Computed values

gallium yttrium nitride (Ga₂YN₃) (I4̄m2)
functional: HSE06@PBE
computed smallest direct gap: 2.845 eV

face-centered cubic platinum
functional: DFT-PBEsol
λ_ep: 0.547
electron mean free path at 300 K: 5.827 nm
expt.: electron–phonon coupling constant = 0.6 (empirical, from tunnelling, Tc and specific heat)

Li3N-type sodium nitride, +1.12% [0001]/[11̄00] shear strain
functional: PBE+D3(BJ)
computed electronic band gap: 0.00 eV

vanadyl arsenate (VO(AsO₄)) (Cc)
functional: DFT (r2SCAN)
computed minimum vertical gap between the valence and conduction bands: 2.25 eV

Eu₂BrClF₂ (P4mm)
functional: DFT (r2SCAN)
remark: the magnetic order is undecided
largest atomic magnetic moment: 6.78 Bohr magnetons
saturation magnetic polarisation J_s: 1.32 T
energy of the lowest non-ferromagnetic order relative to the ferromagnetic state: 0.0 meV per magnetic atom

lead palladium bromide (Pb₂PdBr₆) (P2₁/c)
functional: r2SCAN+rVV10
formation energy per atom: -0.84 eV/atom

Pd-Cd-In compound Pd₂CdIn₃ (Pmma)
functional: a learned potential, Reuss's bound at 300 K, on a structure that the potential relaxed and DFT didn't
MLIP-predicted bulk modulus (Reuss average) at 300 K: 85.6 GPa

Ca₂AsCl (R3̄m)
functional: DD-RSH-CAM with spin-orbit coupling
computed electronic band gap: 2.43 eV

niobium (Nb), film with its surfaces parallel to the (110) planes, thickness ~9 Å, Ti replacing the outermost Nb atoms
functional: DFT-PBEsol
work function: 4.07 eV

potassium tin telluride (K₂SnTe₅) (I4/mcm)
functional: r2SCAN+rVV10
net spin moment: 0.00 μ_B/atom

lithium yttrium antimonide (Li₃YSb₂) (P3̄m1)
functional: r2SCAN+rVV10
ρ_calc: 4.63 g/cm³
E_hull (compound itself excluded from the hull): -19 meV/atom
cohesive energy E_c: 3.44 eV/atom

sodium niobate (NaNbO₃) (R3m)
functional: DFT (r2SCAN)
ρ_calc: 4.37 g/cm³
E_hull (compound itself excluded from the hull): 23 meV/atom
cohesive energy E_c: 5.92 eV/atom
expt.: NaNbO3 (orthorhombic, Pbcm): density = 4.55 g/cm³

bismuth tellurochloride (BiTeCl) (P2₁/m)
functional: r2SCAN, of the electrons alone
Δn: 0.673
index of refraction (n): 2.812

AlBN₂ (R3m)
functional: PBEsol on HSE06 bands + spin-orbit coupling
mean mobility of electrons over crystal directions at 300 K: 266.1 cm² V⁻¹ s⁻¹
mobility of electrons within the basal plane at T = 300 K: 217.9 cm² V⁻¹ s⁻¹
μ_n (∥ c, T = 300 K): 362.5 cm² V⁻¹ s⁻¹
hole mobility μ_h at 300 K (averaged over directions): 39.06 cm² V⁻¹ s⁻¹
basal-plane hole mobility at 300 K: 53.06 cm² V⁻¹ s⁻¹
mobility of holes in the c direction at 300 K: 11.06 cm² V⁻¹ s⁻¹

chromium manganese arsenide (CrMnAs) (P4/nmm)
functional: DFT-PBE
computed electronic band gap: 0.00 eV

Rb₂Ge₂Se₅ (Cmcm)
functional: hybrid DFT (HSE06)
computed minimum vertical gap between the valence and conduction bands: 2.96 eV